Q: What does DFT-r2SCAN give for Ti4VS5 (P-6m2)?
A: The theoretical density is 4.52 g/cm^3, the ΔE vs. competing phases is 65 meV per atom, the atomization energy per atom is 5.34 eV/atom and the electronic DOS g(E<sub>F</sub>) is 0.27 per eV per atom.

Measurements on CaSO4 (P6222) find a density of 2.48 g/cm³ (β-CaSO4 III (soluble anhydrite)). Measurements on CaSO4 (Cmcm) find a cohesive energy of 2887.8 kJ/mol (298.15 K, enthalpy of atomisation at 298 K).
Q: What does DFT-r2SCAN give for CaSO<sub>4</sub> (P6<sub>2</sub>22)?
A: The theoretical density is 2.55 g/cm^3, the ΔE vs. competing phases is 13 meV per atom and the atomization energy per atom is 5.11 eV/atom.

Task: estimate the DFT-PBE result for the Hf-Pt-Al compound HfPtAl (Pnma).
Answer: theoretical density 12.54 g/cm^3, ΔE vs. competing phases 30 meV per atom, atomization energy per atom 6.13 eV/atom and electronic DOS g(E<sub>F</sub>) 0.52 per eV per atom

Q: What does DFT-PBE give for the scandium silicide Sc<sub>3</sub>Si<sub>2</sub> (P4/mbm)?
A: The theoretical density is 3.28 g/cm^3, the ΔE vs. competing phases is 49 meV per atom, the atomization energy per atom is 5.03 eV/atom and the electronic DOS g(E<sub>F</sub>) is 1.07 per eV per atom.

Q: What does r2SCAN+rVV10 give for the lanthanum yttrium bromide LaYBr<sub>6</sub> (R3)?
A: The theoretical density is 4.00 g/cm^3, the ΔE vs. competing phases is 62 meV per atom and the atomization energy per atom is 4.34 eV/atom.

Q: What does DFT-r2SCAN give for the rubidium yttrium fluoride Rb<sub>3</sub>YF<sub>6</sub> (P-31c)?
A: The theoretical density is 3.24 g/cm^3, the ΔE vs. competing phases is 35 meV per atom and the atomization energy per atom is 4.70 eV/atom.

Q: What does DFT-r2SCAN give for Li6Zr2O7 (C2/c)?
A: The theoretical density is 3.57 g/cm^3, the ΔE vs. competing phases is -14 meV per atom and the atomization energy per atom is 5.49 eV/atom.

Task: estimate the DFT-r2SCAN result for CaLaSn (P63/mmc).
Answer: theoretical density 5.28 g/cm^3, ΔE vs. competing phases 44 meV per atom, atomization energy per atom 3.80 eV/atom and electronic DOS g(E<sub>F</sub>) 0.64 per eV per atom

Task: estimate the DFT-PBE result for B<sub>7</sub>O<sub>9</sub>F<sub>3</sub> (R3).
Answer: theoretical density 0.91 g/cm^3, ΔE vs. competing phases -2 meV per atom and atomization energy per atom 6.43 eV/atom

Q: What does DFT-PBEsol give for SrMg2Cd2 (I4/mmm)?
A: The theoretical density is 4.52 g/cm^3 and the electronic DOS g(E<sub>F</sub>) is 0.57 per eV per atom.

Q: What does DFT-r2SCAN give for the Zr-Nb-Ga compound Zr<sub>3</sub>NbGa<sub>2</sub> (P-3m1)?
A: The theoretical density is 7.32 g/cm^3, the ΔE vs. competing phases is 43 meV per atom, the atomization energy per atom is 5.34 eV/atom and the electronic DOS g(E<sub>F</sub>) is 0.75 per eV per atom.

Q: What does DFT-r2SCAN give for the barium ruthenium antimonide BaRu<sub>2</sub>Sb<sub>2</sub> (I4/mmm)?
A: The theoretical density is 7.86 g/cm^3, the ΔE vs. competing phases is 46 meV per atom, the atomization energy per atom is 4.47 eV/atom and the electronic DOS g(E<sub>F</sub>) is 0.32 per eV per atom.